GaMnSe₃ in C2/m, monoclinic; r²SCAN; spin-wave velocity along the slowest direction 3.0 km/s